DFT results

Formula; Symmetry; Method; Unit cell volume (hexagonal axes) [Å³]; Number of atoms in the cell
Mg4N2BrI; R-3m; PBEsol; 388.7; 24